Calculated properties

We ran r2SCAN+rVV10 on 2H-SnS2 and found that its energy of formation is -0.52 eV/atom. When it is measured, the formation enthalpy is -167 kJ/mol (298 K). We ran DFT-r2SCAN on cubic RuSrO3 and found that its energy of formation is -2.02 eV/atom.